Q: What does r²SCAN give for strontium hafnium oxide (SrHfO$_3$) (R-3) (absolute temperature 300 K)?
A: The frequency below which heat is carried (50%) is 49 cm-1 and the frequency below which heat is carried (90%) is 132 cm-1.

Task: estimate the r²SCAN result for Ga2S3 (Imm2) (at 300 K).
Answer: frequency below which heat is carried (50%) 57 cm-1 and frequency below which heat is carried (90%) 121 cm-1

Task: estimate the r2SCAN+rVV10 result for α-Hg$_2$MoO$_4$ (absolute temperature 300 K).
Answer: frequency below which heat is carried (50%) 33 cm-1 and frequency below which heat is carried (90%) 183 cm-1

Q: What does r²SCAN give for hafnium nickel ruthenium antimonide (Hf$_2$NiRuSb$_2$) (I-42d) (absolute temperature 600 K)?
A: The frequency below which heat is carried (50%) is 61 cm-1 and the frequency below which heat is carried (90%) is 144 cm-1.

Task: estimate the r²SCAN result for ordered Sr$_{0.5}$Ca$_{0.5}$GaN (P4mm) (absolute temperature 300 K).
Answer: frequency below which heat is carried (50%) 76 cm-1 and frequency below which heat is carried (90%) 329 cm-1

Task: estimate the r²SCAN result for half-Heusler TaPtGa (absolute temperature 600 K).
Answer: frequency below which heat is carried (50%) 74 cm-1 and frequency below which heat is carried (90%) 140 cm-1

Task: estimate the r2SCAN+U result for calcium manganese ruthenium oxide (CaMnRuO$_6$) (P312) (absolute temperature 300 K).
Answer: frequency below which heat is carried (50%) 74 cm-1 and frequency below which heat is carried (90%) 178 cm-1

Task: estimate the r2SCAN+U result for SrNi$_2$TeO$_6$ (R3) (absolute temperature 600 K).
Answer: frequency below which heat is carried (50%) 49 cm-1 and frequency below which heat is carried (90%) 130 cm-1

Q: What does r2SCAN+rVV10 give for Sr$_6$TeSe$_3$S$_2$ (C2/m) (absolute temperature 600 K)?
A: The frequency below which heat is carried (50%) is 48 cm-1 and the frequency below which heat is carried (90%) is 101 cm-1.

Task: estimate the r²SCAN result for Cr2ZrS4 (C2/m) (at 600 K).
Answer: frequency below which heat is carried (50%) 65 cm-1 and frequency below which heat is carried (90%) 150 cm-1

Task: estimate the r²SCAN result for Ca$_2$SnO$_2$S$_2$ (C2/m) (absolute temperature 600 K).
Answer: frequency below which heat is carried (50%) 62 cm-1 and frequency below which heat is carried (90%) 269 cm-1

Q: What does r2SCAN+rVV10 give for Rb$_6$OBr$_4$ (R-3c) (absolute temperature 300 K)?
A: The frequency below which heat is carried (50%) is 24 cm-1 and the frequency below which heat is carried (90%) is 78 cm-1.

Task: estimate the r²SCAN result for Gd5As2O10I (C2/m) (at 600 K).
Answer: frequency below which heat is carried (50%) 55 cm-1 and frequency below which heat is carried (90%) 400 cm-1

Q: What does r²SCAN give for Gd3MgAlS7 (P63) (at 600 K)?
A: The frequency below which heat is carried (50%) is 36 cm-1 and the frequency below which heat is carried (90%) is 137 cm-1.

Q: What does r²SCAN give for calcium tantalum oxide (Ca$_2$Ta$_2$O$_7$) (C2/m) (absolute temperature 300 K)?
A: The frequency below which heat is carried (50%) is 46 cm-1 and the frequency below which heat is carried (90%) is 210 cm-1.

Task: estimate the r²SCAN result for gadolinium yttrium oxide (GdY$_{15}$O$_{24}$) (C2) (absolute temperature 300 K).
Answer: frequency below which heat is carried (50%) 59 cm-1 and frequency below which heat is carried (90%) 126 cm-1

Task: estimate the r²SCAN result for Y$_3$O$_2$F$_5$ (Pnma) (absolute temperature 600 K).
Answer: frequency below which heat is carried (50%) 72 cm-1 and frequency below which heat is carried (90%) 201 cm-1

Q: What does r²SCAN give for AgSc(SeO4)2 (C2/m) (at 300 K)?
A: The frequency below which heat is carried (50%) is 91 cm-1 and the frequency below which heat is carried (90%) is 370 cm-1.

Task: estimate the r²SCAN result for zircon-type LuVO$_4$ (I4$_1$/amd) (absolute temperature 600 K).
Answer: frequency below which heat is carried (50%) 68 cm-1 and frequency below which heat is carried (90%) 314 cm-1

Task: estimate the r²SCAN result for copper scandium fluoride (CuScF$_5$) (C2/c) (absolute temperature 300 K).
Answer: frequency below which heat is carried (50%) 81 cm-1 and frequency below which heat is carried (90%) 342 cm-1

Q: What does r2SCAN+rVV10 give for bismuth gallium selenide (BiGa$_2$Se$_4$) (P4/nnc) (absolute temperature 300 K)?
A: The frequency below which heat is carried (50%) is 27 cm-1 and the frequency below which heat is carried (90%) is 114 cm-1.

Q: What does r²SCAN give for magnesium scandium indium sulfide (MgScInS$_4$) (Imma) (absolute temperature 300 K)?
A: The frequency below which heat is carried (50%) is 45 cm-1 and the frequency below which heat is carried (90%) is 123 cm-1.

Q: What does r²SCAN give for Al$_4$GeS$_7$ (Pmn2$_1$) (absolute temperature 300 K)?
A: The frequency below which heat is carried (50%) is 143 cm-1 and the frequency below which heat is carried (90%) is 360 cm-1.

Task: estimate the r²SCAN result for DyTiO$_3$Cl (C2/m) (absolute temperature 600 K).
Answer: frequency below which heat is carried (50%) 59 cm-1 and frequency below which heat is carried (90%) 361 cm-1

Task: estimate the r²SCAN result for chalcopyrite-type LiPN$_2$ (absolute temperature 300 K).
Answer: frequency below which heat is carried (50%) 147 cm-1 and frequency below which heat is carried (90%) 300 cm-1

Q: What does r2SCAN+rVV10 give for Mn2GeSe4 (I-42m) (at 300 K)?
A: The frequency below which heat is carried (50%) is 33 cm-1 and the frequency below which heat is carried (90%) is 79 cm-1.

Task: estimate the r2SCAN+U result for Fe$_2$P$_2$O$_7$ (P2$_1$/c) (absolute temperature 300 K).
Answer: frequency below which heat is carried (50%) 82 cm-1 and frequency below which heat is carried (90%) 270 cm-1

Task: estimate the r²SCAN result for Lu4Zr3O12 (P-1) (at 300 K).
Answer: frequency below which heat is carried (50%) 53 cm-1 and frequency below which heat is carried (90%) 157 cm-1

Q: What does r²SCAN give for Zr3Ge (P42/n) (at 300 K)?
A: The frequency below which heat is carried (50%) is 52 cm-1 and the frequency below which heat is carried (90%) is 133 cm-1.

Q: What does r2SCAN+rVV10 give for Zn$_2$GeTe$_4$ (I-42m) (absolute temperature 300 K)?
A: The frequency below which heat is carried (50%) is 30 cm-1 and the frequency below which heat is carried (90%) is 63 cm-1.

Q: What does r²SCAN give for ZnBe2Te3 (Cc) (at 300 K)?
A: The frequency below which heat is carried (50%) is 39 cm-1 and the frequency below which heat is carried (90%) is 106 cm-1.

Task: estimate the r2SCAN+rVV10 result for barium tin telluride (BaSnTe$_2$) (P2$_1$/c) (absolute temperature 300 K).
Answer: frequency below which heat is carried (50%) 42 cm-1 and frequency below which heat is carried (90%) 96 cm-1